* monoclinic Sb₃AsTa₄O₁₆ (No. 3): MACE-MPA-0 (machine-learned potential) unit cell volume (Z = 1) 339.5 Å³